Q: What does PBEsol give for FeCoPt6 (R-3m) (2 + 2 superlattice)?
A: The magnetization M is 0.84 Bohr magnetons per atom.

Q: What does HSE06 give for the complex formed by a substitutional boron impurity at the silicon site and a substitutional beryllium impurity at the silicon site (B_Si–Be_Si) in 4H-SiC (remark: shallow levels aren't counted)?
A: The maximum stable defect charge q is 0 e and the minimum stable defect charge q is -3 e.

Q: What does r²SCAN+rVV10 give for the (21-34) facet of ordered PbTe0.5Se0.5 (R-3m)?
A: The γ_surf is 0.42 J/m2.

Task: estimate the r2SCAN result for Sc3CSb (Cmcm).
Answer: real part of the dielectric function at 633 nm 8.1 and absorptive part ε_2 of the complex permittivity for 633 nm light 10